DFT results

r²SCAN+rVV10 predicts that Fm-3m NaCl(110) deposited on P6_3/mmc InGaO3(11-20), lattice match 2 has an interface separation energy of 0.815 J m⁻², a closest atomic contact across the interface of 2.23 Å and an interface dipole potential of -0.522 eV.

r²SCAN+rVV10 predicts that Pm-3m TmMg(100) deposited on Fm-3m LaP(100) (remark: this method failed a lab check: work of separation) has an interface separation energy of 1.74 J m⁻².

r²SCAN+rVV10 predicts that P6_3/mmc Re(0001) deposited on Pmc2_1 AlInN2(010) [wurtzite (10-10)] (remark: this method failed a lab check: work of separation) has an interface separation energy of 2.69 J m⁻².

r²SCAN+rVV10 predicts that Im-3m W(110) deposited on Pm-3m HoMg(110) has an interface separation energy of 3.32 J m⁻², a closest atomic contact across the interface of 2.79 Å and a ΔΦ (W relative to HoMg) of 1.32 eV.

r²SCAN+rVV10 gives I-4 Ti3Ge(110) deposited on P2_1/c La2SiO5(100) (remark: this method failed a lab check: work of separation) an interface separation energy of 1.57 J m⁻².

r²SCAN+rVV10 gives P6_3/mmc AuSn(10-11) deposited on R-3m Ti8C5(01-12) an interface separation energy of 2.55 J m⁻², a closest atomic contact across the interface of 2.27 Å and a ΔΦ (AuSn relative to Ti8C5) of 0.69 eV.

r²SCAN+rVV10 predicts that I4/mmm Hf3Te2(001) deposited on P4_2/mcm AgTaF6(001) (remark: this method failed a lab check: work of separation) has an interface separation energy of 0.52 J m⁻².

r²SCAN+rVV10 predicts that P3_121 Te(10-10) deposited on P6_3/mmc MoTe2(0001), lattice match 2 has an interface separation energy of 0.272 J m⁻², a closest atomic contact across the interface of 3.56 Å and an interface dipole potential of 0.0335 eV.